Ca1 Co3 P2 (C2/m, No. 12) by r2SCAN → unscreened plasma frequency 2.65 eV, root mean square (RMS) electron velocity on the Fermi surface 3.29 ×10⁵ m/s, product of resistivity and mean free path 25.0 ×10⁻¹⁶ Ω m², lowest Drude plasma frequency 2.10 eV, Drude plasma energy (maximum over directions) 3.38 eV, best-axis ρλ 16.6 ×10⁻¹⁶ Ω m²
Ba2Pt6GaAs (R-3m) by r2SCAN → unscreened plasma frequency 2.28 eV, root mean square (RMS) electron velocity on the Fermi surface 3.09 ×10⁵ m/s, product of resistivity and mean free path 37.1 ×10⁻¹⁶ Ω m², lowest Drude plasma frequency 1.21 eV, Drude plasma energy (maximum over directions) 2.65 eV, best-axis ρλ 27.6 ×10⁻¹⁶ Ω m²
ThRhP (P63/mmc) by r2SCAN → unscreened plasma frequency 2.55 eV, root mean square (RMS) electron velocity on the Fermi surface 3.99 ×10⁵ m/s, product of resistivity and mean free path 32.9 ×10⁻¹⁶ Ω m², lowest Drude plasma frequency 1.77 eV, Drude plasma energy (maximum over directions) 2.86 eV, best-axis ρλ 27.6 ×10⁻¹⁶ Ω m²
Ga2 Ir1 Rh1 (Fm-3m, No. 225) by r2SCAN → unscreened plasma frequency 5.26 eV, root mean square (RMS) electron velocity on the Fermi surface 5.94 ×10⁵ m/s, product of resistivity and mean free path 14.4 ×10⁻¹⁶ Ω m²
Co1 Sc1 Ti1 (P4/nmm, No. 129) by r2SCAN → unscreened plasma frequency 3.22 eV, root mean square (RMS) electron velocity on the Fermi surface 2.18 ×10⁵ m/s, product of resistivity and mean free path 11.5 ×10⁻¹⁶ Ω m², lowest Drude plasma frequency 3.03 eV, Drude plasma energy (maximum over directions) 3.30 eV, best-axis ρλ 11.4 ×10⁻¹⁶ Ω m²
Bi4 Ni3 (C2/m, No. 12) by r2SCAN → unscreened plasma frequency 4.95 eV, root mean square (RMS) electron velocity on the Fermi surface 5.90 ×10⁵ m/s, product of resistivity and mean free path 12.7 ×10⁻¹⁶ Ω m², lowest Drude plasma frequency 3.82 eV, Drude plasma energy (maximum over directions) 5.78 eV, best-axis ρλ 10.0 ×10⁻¹⁶ Ω m²
LaY2HfN4 (P2/m) by r2SCAN → unscreened plasma frequency 4.64 eV, root mean square (RMS) electron velocity on the Fermi surface 8.71 ×10⁵ m/s, product of resistivity and mean free path 20.0 ×10⁻¹⁶ Ω m², lowest Drude plasma frequency 4.43 eV, Drude plasma energy (maximum over directions) 4.78 eV, best-axis ρλ 19.1 ×10⁻¹⁶ Ω m²
Ba2Pd5Zn12 (R-3m) by r2SCAN → unscreened plasma frequency 3.70 eV, root mean square (RMS) electron velocity on the Fermi surface 4.80 ×10⁵ m/s, product of resistivity and mean free path 18.4 ×10⁻¹⁶ Ω m², lowest Drude plasma frequency 3.24 eV, Drude plasma energy (maximum over directions) 4.47 eV, best-axis ρλ 13.0 ×10⁻¹⁶ Ω m²